Calculated properties

Within r2SCAN meta-GGA, Fe6GaGe in P4/mmm, No. 123 is found to have a frequency of the highest phonon mode of 314 cm^-1, an average phonon frequency ⟨ω⟩ of 204 cm^-1, a Debye temperature from the first moment of the phonon density of states of 392 K, a width of the largest phonon bandgap of 0 cm^-1, a vibrational zero-point energy of 38.0 meV per atom and an isochoric specific heat capacity (298 K) of 0.384 kJ/(kg K).
Zr3NbRh2 in P4/mmm, No. 123 was studied in r2SCAN meta-GGA, where its bulk resistivity times mean free path along the axis where the product is largest equals 28.3 ×10⁻¹⁶ Ω m².
rock-salt MgO(100) deposited on tetragonal Pb2ZrTiO6(110) [perovskite (100)] was studied in r2SCAN+rVV10 with HSE06 band edges, where its VBM of MgO relative to Pb2ZrTiO6 equals -0.680 eV.
Y6CuAl5 in Cmmm, No. 65 was studied in r2SCAN meta-GGA, where its ε″ (interband, 0.5 eV) equals 21, its ε″ (interband, 0.75 eV) equals 9.8, its ε″ (interband, 1 eV) equals 14, its ε″ (interband, 1.25 eV) equals 23, its ε″ (interband, 1.5 eV) equals 33 and its ε″ (interband, 2 eV) equals 27.
Within r2SCAN meta-GGA, BaIr2SnSb in P21/m is found to have a real part of the dielectric constant at a wavelength of 633 nm of -3.5 and an optical dielectric constant (imaginary part, 633 nm) of 16.
BaNiRu2O8 in C2/m, No. 12 was studied in r2SCAN meta-GGA, where its mean Ni spin moment together with the spin it induces in its surroundings equals 1.57 μB and its mean Ru spin moment together with the spin it induces in its surroundings equals 1.77 μB.
Within r2SCAN meta-GGA, Zr5N6 in C2/m is found to have a modulus of elasticity in shear of 147 GPa, an E-modulus of 360 GPa, a lateral contraction ratio ν of 0.23, a D_calc of 6.33 g/cc, a bulk modulus −V(∂P/∂V) of 219 GPa and a universal anisotropy index (5G_V/GR + KV/KR − 6) of 0.03.
Within r2SCAN with HSE06 band edges, a missing In atom in perovskite lanthanum indate is found to have an E(3+/2+) - E_VBM of 0.46 eV, an E_CBM - E(3+/2+) of 3.85 eV, an E(2+/+) - E_VBM of 0.67 eV, an E_CBM - E(2+/+) of 3.63 eV, an E(+/2-) - E_VBM of 1.13 eV and an E_CBM - E(+/2-) of 3.17 eV.
IrNiSi4 in R-3m, No. 166 was studied in r2SCAN meta-GGA, where its electron-phonon resistivity at 300 K equals 16 uOhm cm.
Within r2SCAN meta-GGA, YTi2Pd9 in P4/mmm, No. 123 is found to have a cell volume per atom of 16 Å3/atom.
Within DFT (PBEsol), LiSr2AgP2 in P-6m2, No. 187 is found to have an elastic Debye temperature θD of 352.4 K.
Ge replacing Ti in alpha-titanium(III) oxide (1 of 16 replaced) was studied in DFT-LDA, where its density of states within about 0.4 eV of the Fermi energy equals 0.512 states/eV per atom.